DFT results

When the Fe-Ru-Al compound Fe₄RuAl₅ (space group #123) is calculated with r²SCAN, the Fe–Al nearest-neighbor distance is 2.49 angstrom and the Ru–Al nearest-neighbor distance is 2.57 angstrom.